| compound | method | result |
|---|---|---|
| orthorhombic BaSiO₃(001)/tetragonal Cu₂ZnSiTe₄(110) | r2SCAN+rVV10 with HSE06 band edges | valence band step from Cu₂ZnSiTe₄ to BaSiO₃ -2.47 eV; conduction band step from Cu₂ZnSiTe₄ to BaSiO₃ 3.11 eV |
| Fm-3m GeTe(110) on Pn-3m Cu2O(110) | r2SCAN+rVV10 with HSE06 band edges | valence band step from Cu₂O to GeTe 0.599 eV; conduction band step from Cu₂O to GeTe -1.07 eV |
| P4/nmm Bi2OS2(001) on F-43m GaAs(110), fit 2 | r2SCAN+rVV10 with HSE06 band edges | valence band step from GaAs to Bi₂OS₂ -0.516 eV; conduction band step from GaAs to Bi₂OS₂ -0.883 eV |
| orthorhombic CaSnO₃(100)/tetragonal CuGaSe₂(110) | r2SCAN+rVV10 with HSE06 band edges | valence band step from CuGaSe₂ to CaSnO₃ -3.18 eV; conduction band step from CuGaSe₂ to CaSnO₃ -0.340 eV |
| cubic RbBr(110)/monoclinic AlGa₃N₄(010) [wurtzite (11-20)] | r2SCAN+rVV10 with HSE06 band edges | valence band step from AlGa₃N₄ to RbBr -1.53 eV; conduction band step from AlGa₃N₄ to RbBr 0.0982 eV |
| cubic BeTe(100)/cubic YN(100) | r2SCAN+rVV10 with HSE06 band edges | valence band step from YN to BeTe 0.968 eV; conduction band step from YN to BeTe 2.29 eV |
| cubic SrO(100)/cubic InSb(110) | r2SCAN+rVV10 with HSE06 band edges | valence band step from InSb to SrO -2.30 eV; conduction band step from InSb to SrO 2.38 eV |
| R-3m RbYS2(0001) on F-43m GaAs(111)B | r2SCAN+rVV10 with HSE06 band edges | valence band step from GaAs to RbYS₂ -2.28 eV; conduction band step from GaAs to RbYS₂ -0.363 eV |
| Fm-3m AgCl(100) on P4/nmm LaOF(001) | r2SCAN+rVV10 with HSE06 band edges | valence band step from LaOF to AgCl 0.51 eV; conduction band step from LaOF to AgCl -3.52 eV |
| tetragonal Cu₂ZnSiTe₄(110)/orthorhombic TlI(010) | r2SCAN+rVV10 with HSE06 band edges | valence band step from TlI to Cu₂ZnSiTe₄ 1.05 eV; conduction band step from TlI to Cu₂ZnSiTe₄ -0.319 eV |
| cubic ZnSe(110)/cubic K₃OI(100) | r2SCAN+rVV10 with HSE06 band edges | valence band step from K₃OI to ZnSe -1.13 eV; conduction band step from K₃OI to ZnSe -1.14 eV |
| orthorhombic AlGaN₂(010) [wurtzite (10-10)]/cubic Cu₂O(111) | r2SCAN+rVV10 with HSE06 band edges | valence band step from Cu₂O to AlGaN₂ -1.13 eV; conduction band step from Cu₂O to AlGaN₂ 1.30 eV |